Calculated properties

TaAl [Pm-3m] by PBEsol => unit-cell volume (Z = 1) 32.63 Å³
Ca2Pb2ZrTi3O12 [P4] by r2SCAN => unit cell volume (20 atoms) 246.2 Å³